Computed values

Formula; Space group; Functional; 5d-projected electron count per Au site in the occupied bands; Occupied Au 5d band center relative to the valence band maximum [eV]; 5s-projected electron count per In site in the occupied bands; Occupied In 5s band center relative to the valence band maximum [eV]; 5p-projected electron count per In site in the occupied bands; 4s-projected electron count per Ge site in the occupied bands
AuInGeS₃; Cmcm; r2SCAN; 9.5; -3.94; 0.9; -6.68; 1.6; 1.8